Calculated properties

MgHf3Mn2 (space group P4/mmm) by DFT-r2SCAN -> permittivity at 633 nm (ε1) 9.9, permittivity at 633 nm (ε2) 29
KGaBiH (space group P3m1) by r2SCAN+rVV10 -> energy above hull 0.0 meV/atom, cohesive energy 2.55 eV/atom, density 5.24 g/cm³, formation energy with spin-orbit coupling -0.326 eV/atom
calcium indium germanide CaIn2Ge2 (space group P-3m1, trigonal) by DFT-r2SCAN -> interband ε2 (0.5 eV) 14, interband ε2 (0.75 eV) 4.8, interband ε2 (1 eV) 3.0, interband ε2 (1.25 eV) 4.8, interband ε2 (1.5 eV) 11, interband ε2 (2 eV) 24
Y2CuAg (space group Amm2) by SOGGA -> formation energy -0.23 eV/atom